{"formula": "Sb4Se3S3", "sg": "P21/m", "xc": "r2SCAN+rVV10", "B/G": 1.90, "longitudinal sound velocity [km s⁻¹]": 2.99, "shear sound velocity [km s⁻¹]": 1.66, "average acoustic velocity [km s⁻¹]": 1.85, "Debye temperature (Θ_D) [K]": 185, "κ_L,min [W/(m K)]": 0.40}
{"formula": "Ni7UO2(BO4)2(BO3)2", "sg": "Pnnm", "xc": "r2SCAN+U", "B/G": 2.08, "longitudinal sound velocity [km s⁻¹]": 7.06, "shear sound velocity [km s⁻¹]": 3.82, "average acoustic velocity [km s⁻¹]": 4.26, "Debye temperature (Θ_D) [K]": 598, "κ_L,min [W/(m K)]": 1.8}
{"formula": "intermetallic Co2Pd2Pt3", "sg": "C2/m", "xc": "r²SCAN", "remark": "metallic, and in good metals electrons carry most of the heat", "B/G": 2.71, "longitudinal sound velocity [km s⁻¹]": 4.59, "shear sound velocity [km s⁻¹]": 2.28, "average acoustic velocity [km s⁻¹]": 2.56, "Debye temperature (Θ_D) [K]": 315, "κ_L,min [W/(m K)]": 0.87}
{"formula": "intermetallic NbMo6", "sg": "R-3m", "xc": "r²SCAN", "remark": "metallic, and in good metals electrons carry most of the heat", "B/G": 2.22, "longitudinal sound velocity [km s⁻¹]": 6.44, "shear sound velocity [km s⁻¹]": 3.42, "average acoustic velocity [km s⁻¹]": 3.82, "Debye temperature (Θ_D) [K]": 452, "κ_L,min [W/(m K)]": 1.2}
{"formula": "copper manganese hafnium selenide (CuMnHfSe4)", "sg": "Imma", "xc": "r²SCAN", "remark": "metallic, and in good metals electrons carry most of the heat", "B/G": 2.85, "longitudinal sound velocity [km s⁻¹]": 3.95, "shear sound velocity [km s⁻¹]": 1.93, "average acoustic velocity [km s⁻¹]": 2.17, "Debye temperature (Θ_D) [K]": 230, "κ_L,min [W/(m K)]": 0.55}
{"formula": "Pt5GeSb", "sg": "P4/mmm", "xc": "r²SCAN", "remark": "metallic, and in good metals electrons carry most of the heat", "B/G": 8.26, "longitudinal sound velocity [km s⁻¹]": 3.76, "shear sound velocity [km s⁻¹]": 1.21, "average acoustic velocity [km s⁻¹]": 1.38, "Debye temperature (Θ_D) [K]": 161, "κ_L,min [W/(m K)]": 0.53}
{"formula": "HgBeTe2", "sg": "Pmc21", "xc": "r2SCAN+rVV10", "B/G": 2.18, "longitudinal sound velocity [km s⁻¹]": 3.44, "shear sound velocity [km s⁻¹]": 1.83, "average acoustic velocity [km s⁻¹]": 2.05, "Debye temperature (Θ_D) [K]": 201, "κ_L,min [W/(m K)]": 0.43}
{"formula": "C6H15NO4", "sg": "P-3", "xc": "r2SCAN+rVV10", "B/G": 1.58, "longitudinal sound velocity [km s⁻¹]": 4.75, "shear sound velocity [km s⁻¹]": 2.78, "average acoustic velocity [km s⁻¹]": 3.09, "Debye temperature (Θ_D) [K]": 476, "κ_L,min [W/(m K)]": 1.5}